According to DFT (LDA), ordered Ba0.5Ca0.5S (R-3m, rhombohedral) has a cell volume V (hexagonal axes) of 313.7 Å³ and a number of atoms in the cell of 12.